First-principles data

Os2NbIn in Fm-3m, cubic
functional: r2SCAN
unit-cell volume: 259.8 Å³
number of atoms in the cell: 16

ZrNbS3Te in Cm, monoclinic
functional: rev-vdW-DF2
conventional cell volume (Z = 2): 271.3 Å³

KAlSe2 in C2/c, monoclinic
functional: PBEsol
volume of the unit cell: 468.5 Å³
number of formula units Z: 4

Hf2Cl4IBr3 in P1, triclinic
functional: rVV10
cell volume: 311.4 Å³
number of formula units Z: 1
volume per atom: 31.14 Å³

TaNiGe in P6_3mc, hexagonal
functional: r2SCAN
volume of the conventional unit cell: 86.13 Å³
number of atoms in the cell: 6
volume per atom: 14.35 Å³

LiAuH2 in R-3m, rhombohedral
functional: LDA
unit cell volume (hexagonal axes): 116.8 Å³
number of formula units Z: 3
volume per atom: 9.729 Å³

α-Ta5Si3 in I4/mcm
functional: r2SCAN+rVV10
conventional cell volume: 501.8 Å³
number of formula units Z: 4

Nb2CSi in P63/mmc
functional: PET-OMAD-S (machine-learned potential)
conventional cell volume (8 atoms): 109.7 Å³

yttrium niobate in P2_1, monoclinic
functional: PET-OMat-S (machine-learned potential)
cell volume V (Z = 2): 149.0 Å³
volume per atom: 12.42 Å³

HfSnTe4 in C2/m, monoclinic
functional: HSE06+D3(BJ)
conventional cell volume: 351.7 Å³
number of formula units Z: 2

LaRhTl4Si2 in P4/mmm
functional: PET-MAD-S 1.6 (machine-learned potential)
remark: doubtful: it relaxed to a cell whose proportions differ from the given one's by over 8%
unit cell volume (8 atoms): 191.0 Å³

Ca3LaB24 in Cmmm, orthorhombic
functional: r2SCAN
cell volume V (56 atoms): 567.3 Å³

CsCd4As3 in C2/m, monoclinic
functional: PET-OMAD-S (machine-learned potential)
unit cell volume: 437.8 Å³
number of formula units Z: 2

strontium digermanide in P-3m1, trigonal
functional: r2SCAN
unit cell volume: 76.11 Å³
number of atoms in the cell: 3
volume per atom: 25.37 Å³

Na3Co2SbO6 in C2/m
functional: r2SCAN
volume of the unit cell (Z = 2): 264.5 Å³

LiCoMn2O6 in R3, rhombohedral
functional: r2SCAN+U
cell volume (hexagonal axes, Z = 3): 267.3 Å³
volume per atom: 8.910 Å³